DFT results

Ba2YSe3 [C2/m], at 300 K
functional: r2SCAN+rVV10
remark: metallic, and in good metals electrons carry most of the heat; the lattice part leaves out scattering by electrons, so may be too high
lattice thermal conductivity (k_L): 5.6 W/m-K
phonon thermal conductivity of the isotopically pure crystal: 5.7 W/m-K
phonon thermal conductivity κ_ph in grains of size 100 nm: 3.6 W/m-K
lattice thermal diffusivity: 4.3 mm²/s
C_V: 1.31 MJ/(m³ K)
heat-capacity-weighted anharmonic phonon linewidth as a percentage of frequency: 0.81

BaI3 [P-1]
functional: r2SCAN+rVV10
cell volume per atom: 46.9 A^3/atom

RbCdCl3 [Pnma]
functional: r2SCAN+rVV10
energy spacing of the two uppermost valence bands: 0.00 eV

Li2AgCl3 [Immm]
functional: HSE06 hybrid DFT
calculated direct gap E_g,dir: 4.527 eV

C17H10N4O5 [C2/c]
functional: r2SCAN+rVV10 shifted to the HSE06 gap
n(589 nm) at 22° from the a axis: 1.70
refractive index at 42° from [001] at a wavelength of 589 nm: 2.26
n (E ∥ b, λ = 589 nm): 2.27

CaO2 (calcium dioxide) [Pna2_1], at 300 K
functional: r2SCAN meta-GGA
50% quantile of the κ_L-weighted phonon frequency distribution for a 100 nm grain size: 127 1/cm
90% quantile of the κ_L-weighted phonon frequency distribution for a 100 nm grain size: 258 1/cm

Ba4InNbO8 [Cmmm]
functional: r2SCAN meta-GGA
root-mean-square displacement of barium atoms along a at 298 K: 0.090 Å
r.m.s. amplitude of vibration of barium parallel to the b axis at 298 K: 0.074 Å
√⟨u_c²⟩ of Ba at 298 K: 0.091 Å
root-mean-square displacement of indium atoms along a at 298 K: 0.061 Å
r.m.s. amplitude of vibration of indium parallel to the b axis at 298 K: 0.067 Å
√⟨u_c²⟩ of In at 298 K: 0.060 Å

PdI4Br [Amm2]
functional: r2SCAN+rVV10
Pd–I nearest-neighbor distance: 2.63 Å
I–Br nearest-neighbor distance: 2.67 Å
nearest-neighbour I–I distance: 2.86 Å

Cu2AlBS4 [I-4]
functional: r2SCAN meta-GGA
density: 3.77 g/cm^3
energy relative to the most stable decomposition products: 12 meV per atom
cohesive energy E_c: 4.37 eV per atom

Na4AgI5 [Immm]
functional: HSE06 hybrid DFT
cell volume per atom: 33.0 A^3/atom

BaSrZr2O6 [I-42m]
functional: B3LYP
calculated direct gap E_g,dir: 5.504 eV

Fe3Ni12Zn [P4/mmm]
functional: r2SCAN meta-GGA
density: 8.95 g/cm^3
energy relative to the most stable decomposition products: 0 meV per atom
cohesive energy E_c: 4.59 eV per atom
total DOS at the Fermi energy: 0.48 per eV per atom